Computed values

With r²SCAN with HSE06 band edges, we obtain for Sn3Ru on amorphous SiO2 (remark: a learned potential made the glass; doubtful) a hole barrier of 4.785 eV.
Calculations on amorphous Zr0.6Si0.4O2 on 4H-SiC with r²SCAN with hybrid band edges (remark: a learned potential made the glass) yield a hole barrier of 2.57 eV.
With r²SCAN with HSE06 band edges, we obtain for the amorphous HfSiO4–RuY interface (remark: a learned potential made the glass; doubtful) a hole barrier of 4.887 eV.
With r²SCAN with HSE06 band edges, we obtain for the amorphous ZrO2–Ta3Hf interface (remark: a learned potential made the glass; doubtful) a hole barrier of 4.037 eV.